DFT results

When RbBrCl2 (space group P6222) is calculated with DFT-r2SCAN, the total magnetization per formula unit is 0.00 Bohr magnetons.
We ran DFT-r2SCAN on MgZr$_2$Mn (space group P4/mmm) and found that its net magnetic moment is 2.18 μB per formula unit.
When Ta6Au5C4 (space group P63/mmc) is calculated with DFT-r2SCAN, the total spin moment is 0.00 μB per formula unit.
When ScNiF$_6$ (space group R$\bar{3}$) is calculated with DFT-HSE06 (remark: other calculations of this phase find no net moment), the magnetic moment is 3.00 μB/formula unit.